## ordered Rb₀.₂Na₀.₈I (No. 12)
r2SCAN+rVV10 results
electrons per atom (filled shells, Rb 4p): 6.0
band centre from the valence band top (filled shells, Rb 4p): -9.48 eV
electrons per atom (filled shells, I 5p): 5.7
band centre from the valence band top (filled shells, I 5p): -0.86 eV

## LuNi₅Sn (No. 62)
DFT-r2SCAN results
electrons per atom (filled shells, Lu 5d): 2.4
band centre from the Fermi level (filled shells, Lu 5d): -3.08 eV
electrons per atom (filled shells, Lu 4f): 14
band centre from the Fermi level (filled shells, Lu 4f): -4.69 eV
electrons per atom (filled shells, Ni 3d): 8.9
band centre from the Fermi level (filled shells, Ni 3d): -1.99 eV

## C₁₁H₁₅NO₂ (No. 4)
r2SCAN+rVV10 results
electrons per atom (filled shells, N 2p): 3.4
band centre from the valence band top (filled shells, N 2p): -3.81 eV

## Ba₂V₂TeO₁₀ (No. 61)
DFT-r2SCAN results
electrons per atom (filled shells, Ba 5p): 5.9
band centre from the valence band top (filled shells, Ba 5p): -9.96 eV
electrons per atom (filled shells, V 3d): 2.9
band centre from the valence band top (filled shells, V 3d): -3.01 eV
electrons per atom (filled shells, Te 5s): 0.7
band centre from the valence band top (filled shells, Te 5s): -8.74 eV

## CsV₂SbO₈ (No. 147)
DFT-r2SCAN results
electrons per atom (filled shells, Sb 5p): 1.0
band centre from the valence band top (filled shells, Sb 5p): -4.78 eV
electrons per atom (filled shells, O 2p): 4.9
band centre from the valence band top (filled shells, O 2p): -1.89 eV

## Ba₂Ag (No. 62)
DFT-r2SCAN results
electrons per atom (filled shells, Ba 5p): 6.0
band centre from the Fermi level (filled shells, Ba 5p): -14.60 eV
electrons per atom (filled shells, Ag 4d): 9.9
band centre from the Fermi level (filled shells, Ag 4d): -4.91 eV

## Ti₃InN (No. 12)
DFT-r2SCAN results
electrons per atom (filled shells, Ti 3d): 2.8
band centre from the Fermi level (filled shells, Ti 3d): -1.83 eV
electrons per atom (filled shells, In 5s): 1.2
band centre from the Fermi level (filled shells, In 5s): -6.20 eV
electrons per atom (filled shells, In 5p): 2.5
band centre from the Fermi level (filled shells, In 5p): -2.76 eV

## CuNiCr₄Se₈ (No. 216)
DFT-r2SCAN results
electrons per atom (filled shells, Se 4p): 4.6
band centre from the Fermi level (filled shells, Se 4p): -3.17 eV